Computed values

Formula  Space group  Method  Result
NaCl-type CsF  -  LDA  conventional cell volume 195.8 Å³; number of formula units Z 4
K2TaNbO6  P4/mmm, #123  LDA  cell volume V 123.6 Å³; number of atoms in the cell 10
Rb2KNbO4  I-42m  AM05  conventional cell volume 379.0 Å³; number of formula units Z 2
Ga4PAs3  R3m, #160  r²SCAN  volume of the unit cell (hexagonal axes) 530.3 Å³; number of formula units Z 3
Ga2SiO5  P-1  r2SCAN+rVV10  volume of the unit cell 318.1 Å³; number of formula units Z 4
In2GaSbAs4  I-4, #82  rev-vdW-DF2  unit cell volume (Z = 2) 477.9 Å³; volume per atom 29.87 Å³
AgPt2O4  R-3m, #166  r2SCAN+rVV10  unit cell volume (hexagonal axes, 21 atoms) 275.7 Å³
Li6FeCr(CO3)2(PO4)2  Pm, #6  r2SCAN+U  unit-cell volume 267.3 Å³; number of atoms in the cell 26
Hf2TiTe6  C2/m, #12  rVV10  cell volume (18 atoms) 544.9 Å³
Ba2Ag2SeTeF2  P4mm, #99  optB88-vdW  volume of the unit cell (Z = 1) 195.4 Å³
Na3BiS4  I-43m, #217  LDA  volume of the unit cell 349.1 Å³; number of formula units Z 2
zinc-blende GaN  F-43m  GFN1-xTB (tight binding)  cell volume V (Z = 4) 103.3 Å³
NbCo4Ge5  P4/mmm  PET-OMat-S (machine-learned potential)  cell volume V 133.6 Å³; number of atoms in the cell 10
La4S2TeSeH4  C2/m, #12  optPBE-vdW  unit cell volume 479.4 Å³; number of formula units Z 2
YVGe  P4/nmm, #129  SevenNet-l3i5 (machine-learned potential)  cell volume V (Z = 2) 118.6 Å³
Fe7PtN2  P4/mmm, #123  r²SCAN  unit-cell volume (10 atoms) 111.4 Å³